Computed values

When TiFe2Ga in Fm-3m (+0.75% biaxial strain in the (001) plane) is calculated with PBEsol+DMFT, the electronic specific heat coefficient is 25.092 mJ/(mol K²).